DFT results

Task: estimate the r²SCAN+U result for cubic ZnMnIn4O8 in F-43m, cubic.
Answer: conventional cell volume (56 atoms) 726.3 Å³

Q: What does r²SCAN+rVV10 give for monoclinic Sn2Te3 in C2/m, monoclinic?
A: The volume of the conventional unit cell (Z = 2) is 317.7 Å³ and the volume per atom is 31.77 Å³.

Task: estimate the SevenNet-l3i5 (machine-learned potential) result for Ca3HfMn2O9 in P-3m1.
Answer: unit cell volume (Z = 1) 178.5 Å³

Q: What does r²SCAN+rVV10 give for triclinic AcICl3 in P-1, triclinic?
A: The cell volume is 641.6 Å³ and the number of formula units Z is 4.

Task: estimate the r²SCAN result for hexagonal MnFeP in P-62m.
Answer: volume of the conventional unit cell 103.4 Å³ and number of atoms in the cell 9

Q: What does r²SCAN give for orthorhombic FeNi2Pt3 in Cmmm, orthorhombic?
A: The cell volume is 321.4 Å³ and the number of atoms in the cell is 24.

Task: estimate the PBEsol result for triclinic Na8TiSiO8 in P1, triclinic.
Answer: volume of the conventional unit cell (Z = 1) 242.4 Å³

Q: What does r²SCAN give for tetragonal Zr2VPdN in P4/mmm, tetragonal?
A: The unit cell volume is 78.55 Å³ and the number of atoms in the cell is 5.